Task: estimate the r²SCAN result for Sc2H2S (P-3m1, No. 164).
Answer: ΔHf -1.33 eV atom⁻¹

Task: estimate the r²SCAN+rVV10 result for C2H8Co2O8P2 (P2_1/c, No. 14).
Answer: ΔHf -1.21 eV atom⁻¹

Q: What does r²SCAN give for Sr2Rh12Si7 (P-6, No. 174)?
A: The ΔHf is -0.88 eV atom⁻¹.

Q: What does GGA-PBEsol give for NbRhPtPd (I-4m2, No. 119)?
A: The ΔHf is -0.56 eV atom⁻¹.

Q: What does SevenNet-0 (machine-learned potential) give for Rh3Co4Ti (Pmm2)?
A: The ΔHf is -0.14 eV atom⁻¹.

Task: estimate the rVV10 result for NaAlI4 (I-4, No. 82) (remark: doubtful: it includes the strain energy of another functional's geometry).
Answer: ΔHf -1.19 eV atom⁻¹

Task: estimate the r²SCAN+rVV10 result for ordered In0.75Al0.25P (R3m, No. 160) (remark: doubtful: it includes the strain energy of another functional's geometry).
Answer: ΔHf -0.42 eV atom⁻¹

Task: estimate the r²SCAN+U+rVV10 result for KMgMnCl5 (C2/c, No. 15).
Answer: ΔHf -1.96 eV atom⁻¹

Task: estimate the r²SCAN result for Cu3SbSe4 (P-43m, No. 215).
Answer: ΔHf -0.23 eV atom⁻¹
When Cu3SbSe4 (I-42m) is measured, the formation enthalpy is -178.6 kJ/mol, or -0.2314 eV/atom (298 K, EMF).

Task: estimate the mBEEF result for NbPdGa (P6_3/mmc, No. 194).
Answer: ΔHf -0.54 eV atom⁻¹

Q: What does r²SCAN+U give for FeVO4 (Cmcm)?
A: The ΔHf is -2.07 eV atom⁻¹.
Experiment gives FeVO4 (P-1) a formation enthalpy of -277.72 kcal/mol (298 K).

Task: estimate the r²SCAN+U result for a randomly substituted solid solution of MgTiCrO4 (P1, No. 1).
Answer: ΔHf -2.87 eV atom⁻¹

Q: What does r²SCAN give for BaSrZn5 (Pnma, No. 62)?
A: The ΔHf is -0.23 eV atom⁻¹.

Task: estimate the optB88-vdW result for La3LuSe6 (Pnnm, No. 58).
Answer: ΔHf -2.08 eV atom⁻¹

Q: What does MACE-MPA-0 (machine-learned potential) give for Re5Ga (Cmmm, No. 65)?
A: The ΔHf is 0.15 eV atom⁻¹.

Q: What does r²SCAN+rVV10 give for Cd2Ge2P3As (C2, No. 5) (remark: doubtful: it includes the strain energy of another functional's geometry)?
A: The ΔHf is -0.14 eV atom⁻¹.